Calculated properties

IrNbTaTi [F-43m] / WC / near-Fermi-level density of states (DOS, window half-width ≈ 0.2 eV): 0.763 states/eV per atom / average vF: 3.631 10⁵ m/s
Sr2Pt3CdSb4 [P-4m2] / r2SCAN / near-Fermi-level density of states (DOS, window half-width ≈ 0.2 eV): 0.258 states/eV per atom
Cu7W [Fm-3m] / rVV10 / near-Fermi-level density of states (DOS, window half-width ≈ 0.2 eV): 1.077 states/eV per atom
InMnF6 [R-3m] / optB88-vdW / near-Fermi-level density of states (DOS, window half-width ≈ 0.2 eV): 0.160 states/eV per atom / DOS spin polarization near EF: -9.67 % / highest spin moment of any atom: 2.447 μ_B
AlPt2, (100)-oriented film, t ≈ 11 Å, outermost Pt atoms replaced with Pd / PBEsol / near-Fermi-level density of states (DOS, window half-width ≈ 0.2 eV): 0.366 states/eV per atom
β-dichromium nitride [P-31m], uniaxial [0001] strain of -0.8% / PBEsol / near-Fermi-level density of states (DOS, window half-width ≈ 0.2 eV): 1.015 states/eV per atom / energy difference ΔE with respect to the unstrained lattice: 0.469 meV/atom / uniaxial normal stress (compression negative): -2.052 GPa
Rh2TbGe2(100) [I4/mmm], thickness t = 8.2 Å / PBEsol+SOC / near-Fermi-level density of states (DOS, window half-width ≈ 0.2 eV): 1.989 states/eV per atom / highest spin moment of any atom: 5.635 μ_B / maximum absolute local orbital moment: 1.934 μ_B
BiAgMg [F-43m] / LDA / near-Fermi-level density of states (DOS, window half-width ≈ 0.2 eV): 0.223 states/eV per atom / average vF: 8.415 10⁵ m/s
SrPt2GeAl [I-4m2] / LAK / near-Fermi-level density of states (DOS, window half-width ≈ 0.2 eV): 0.438 states/eV per atom
Pd2SiGe2 [R3m] / r2SCAN / near-Fermi-level density of states (DOS, window half-width ≈ 0.2 eV): 0.310 states/eV per atom
Al2V5(100) [C2/m], thickness t = 4.6 Å / PBEsol / near-Fermi-level density of states (DOS, window half-width ≈ 0.2 eV): 1.198 states/eV per atom
Pd2Ge [P6_3/mmc] / WC / near-Fermi-level density of states (DOS, window half-width ≈ 0.2 eV): 0.552 states/eV per atom
Co7Cu [Fm-3m] / r2SCAN / near-Fermi-level density of states (DOS, window half-width ≈ 0.2 eV): 0.890 states/eV per atom / DOS spin polarization near EF: -68.80 % / highest spin moment of any atom: 1.892 μ_B
AsBi3Se2Te4 [Imm2] / HSE06 / near-Fermi-level density of states (DOS, window half-width ≈ 0.2 eV): 0.428 states/eV per atom
Al4Co [R-3m] / r2SCAN / near-Fermi-level density of states (DOS, window half-width ≈ 0.2 eV): 0.418 states/eV per atom / DOS spin polarization near EF: -23.60 % / highest spin moment of any atom: 1.058 μ_B
ZnAg3La4 [P4/mmm], under 4 GPa pressure / LDA / near-Fermi-level density of states (DOS, window half-width ≈ 0.2 eV): 1.028 states/eV per atom